lithium indium uranium bromide (LiInUBr6) (P-31c) by r²SCAN+U → unit cell volume (18 atoms) 633.1 Å³
CFLa (C2/m) by r²SCAN+rVV10 → unit cell volume (Z = 4) 196.4 Å³
thallium copper palladium fluoride (Tl2CuPdF6) (I4/mmm) by r²SCAN → unit cell volume 298.2 Å³, number of formula units Z 2
CsMgF3 (Pm-3m) by PBE+U → unit cell volume 76.62 Å³, number of atoms in the cell 5